## discandium trisulfide (P2₁/m)
r²SCAN+rVV10 results
unit cell volume (70 atoms): 1469 Å³

## CoNi₁₂Au₃ (P4/mmm)
r²SCAN+rVV10 results
unit cell volume: 187.7 Å³
number of atoms in the cell: 16

## stannite CZGeSe
CHGNet 0.3.0 (machine-learned potential) results
unit cell volume: 361.2 Å³
number of atoms in the cell: 16
volume per atom: 22.57 Å³

## GaBiI (P3̄m1)
rev-vdW-DF2 results
unit cell volume (Z = 2): 195.0 Å³

## YCrF₆ (Fm3̄m)
PBEsol results
unit cell volume: 534.2 Å³
number of formula units Z: 4

## Cu₄NiAg (Amm2)
r²SCAN results
unit cell volume (Z = 2): 147.5 Å³

## YBr₄O(ClO₂) (Pc)
r²SCAN results
unit cell volume (Z = 2): 436.5 Å³

## ZrTaV₄ (Cm)
r²SCAN results
unit cell volume (48 atoms): 752.7 Å³
volume per atom: 15.68 Å³

## Mg₂Sc₃TiS₈ (R3̄m)
r²SCAN results
unit cell volume (hexagonal axes): 891.2 Å³
number of formula units Z: 3
volume per atom: 21.22 Å³

## Nb₇Mo₂ (Immm)
r²SCAN results
unit cell volume (Z = 2): 313.4 Å³

## TaV₃In₂C₂ (P3m1)
r²SCAN results
unit cell volume: 110.9 Å³
number of atoms in the cell: 8

## Ti₂SiGe₃ (Cm)
PBEsol results
unit cell volume: 182.6 Å³
number of atoms in the cell: 12

## Pt₅PdGe₂Si (Amm2)
SevenNet-0 (machine-learned potential) results
unit cell volume (18 atoms): 280.2 Å³
volume per atom: 15.57 Å³

## fluorite-type tin(IV) oxide
BLYP results
unit cell volume: 145.2 Å³
number of atoms in the cell: 12
volume per atom: 12.10 Å³

## CsRbSn₂O₃ (R3̄m)
r²SCAN-L results
unit cell volume (hexagonal axes): 525.2 Å³
number of atoms in the cell: 21

## PbGeCSe (R3m)
LDA results
unit cell volume (hexagonal axes, 12 atoms): 225.4 Å³